{"compound": "Co₂Y₂Ge₂C", "space_group": "No. 12", "method": "r²SCAN", "elastic constant C11 [GPa]": 226, "elastic constant C12 [GPa]": 50.0, "elastic constant C13 [GPa]": 54.4, "elastic constant C22 [GPa]": 228, "elastic constant C23 [GPa]": 102, "elastic constant C33 [GPa]": 192}
{"compound": "Ba₀.₁Sr₀.₉MoO₄", "space_group": "No. 88", "system": "chemically disordered alloy", "method": "HSE06", "calculated bandgap [eV]": 5.27}
{"compound": "Au₂CdGeSe₂S₂", "space_group": "No. 5", "method": "G0W0 from r2SCAN", "one-shot GW band gap [eV]": 2.79}
{"compound": "Al₅NbHf₆", "space_group": "No. 65", "method": "r²SCAN", "V/N [Å³ per atom]": 18.9}
{"compound": "junction between In₀.₄₃₇₅Ga₀.₅₆₂₅Sb and InSb, coherently strained to (001)-oriented In₀.₆₈₇₅Al₀.₃₁₂₅Sb", "method": "HSE06 + spin-orbit coupling", "remark": "a layer has next to no gap", "CBO (InSb relative to In₀.₄₃₇₅Ga₀.₅₆₂₅Sb) [eV]": 0.097, "VBO (In₀.₄₃₇₅Ga₀.₅₆₂₅Sb relative to InSb) [eV]": 0.004, "calculated band gap E_g of In₀.₄₃₇₅Ga₀.₅₆₂₅Sb [eV]": 0.006, "calculated band gap E_g of InSb [eV]": 0.107}
{"compound": "AuTeSe4", "space_group": "C2/m", "method": "r2SCAN+rVV10", "resistivity–mean free path product along the worst axis [×10⁻¹⁶ Ω m²]": 46.9}
{"compound": "NbMoZn4", "space_group": "F-43m", "method": "r²SCAN", "plasma frequency ω_p [eV]": 3.54, "Fermi-surface rms average of v_F [×10⁵ m/s]": 4.02, "product of electrical resistivity ρ and carrier mean free path λ [×10⁻¹⁶ Ω m²]": 17.0}
{"compound": "Rb2BeAsH", "space_group": "P21/m", "method": "r2SCAN+rVV10", "minimum Be–H interatomic distance [Å]": 1.48, "minimum Be–As interatomic distance [Å]": 2.22, "minimum Rb–H interatomic distance [Å]": 2.90}
{"compound": "AuPdRhTi", "space_group": "No. 47", "method": "r²SCAN", "Ti 3d orbital occupancy per atom": 2.7, "Ti 3d-band center vs. E_F (occupied states) [eV]": -3.04, "Rh 4d orbital occupancy per atom": 8.4, "Rh 4d-band center vs. E_F (occupied states) [eV]": -2.85, "Pd 4d orbital occupancy per atom": 9.3, "Pd 4d-band center vs. E_F (occupied states) [eV]": -3.76}
{"compound": "Bi₂Sb₂S₃", "space_group": "No. 166", "system": "Pb_Sb center, 1 out of 8", "method": "HSE06+D3(BJ)", "calculated energy gap between occupied and unoccupied states [eV]": 0.000}
{"compound": "RbThS2", "space_group": "R-3m", "method": "r²SCAN", "shear modulus of elasticity [GPa]": 26, "E [GPa]": 67}
{"compound": "2H-tungsten diselenide", "space_group": "No. 194", "system": "Cl_Se-Hᵢ complex", "method": "HSE06", "pairing energy for p-type limit, E_F = E_v (isolated defects minus complex) [eV]": -0.48, "pairing energy for E_F = E_v + E_g/2 (isolated defects minus complex) [eV]": -0.16, "pairing energy for n-type limit, E_F = E_c (isolated defects minus complex) [eV]": 0.96, "pairing energy for neutral defects (isolated defects minus complex) [eV]": 0.82}
{"compound": "ordered In₀.₇₅Ga₀.₂₅Se", "space_group": "No. 160", "method": "PET-MAD-S 1.6+D3(BJ) (machine-learned potential)", "enthalpy of formation [eV/atom]": -0.66}
{"compound": "Al₃Mn₂V₃", "space_group": "No. 71", "method": "r2SCAN + spin-orbit coupling", "anisotropy constant K [MJ/m³]": 0.20, "magnetocrystalline anisotropy (MCA) [meV per magnetic atom]": 0.029, "magnetocrystalline anisotropy field μ₀H_A [T]": 1.2, "dimensionless magnetic hardness (κ)": 1.21, "theoretical maximum energy product [kJ/m³]": 35, "magnetization due to electron spin [T]": 0.42}
{"compound": "Ag₄LaLi₃", "space_group": "No. 12", "method": "r²SCAN", "density of electronic states g(E) within roughly 0.4 eV on either side of the Fermi level [states/eV per atom]": 0.415}
{"compound": "AlIn₈Mg₂", "space_group": "No. 123", "method": "r²SCAN", "resistivity–mean free path product along the worst axis [×10⁻¹⁶ Ω m²]": 12.0}